compound & method & Wad (unrelaxed) [J m-2] & sheet-to-surface distance [angstrom] & work function Φ of the contact [eV] & ΔE_vac on adding the sheet [eV] \\
\hline
In(001)/1L-MoSSe (Se side down) & r2SCAN+rVV10 & 0.400 & 3.27 & 4.07 & 0.972 \\